1T-TiSe2 in P-3m1 (at 4 GPa, started as octahedral (1T)) was studied in LDA (remark: doubtful: it includes the strain energy of another functional's geometry), where its enthalpy difference with respect to the R-3m structure equals -82.88 meV/atom.